{"formula": "AgZn2MnS4", "sg": "I-42m", "xc": "r²SCAN", "magnitude of the S quadrupole coupling constant [MHz]": 1.91, "highest S NQR frequency [MHz]": 0.960}
{"formula": "Ta3NbMoS10", "sg": "R3m", "xc": "r²SCAN+rVV10", "magnitude of the Mo quadrupole coupling constant [MHz]": 4.64, "highest Mo NQR frequency [MHz]": 1.39}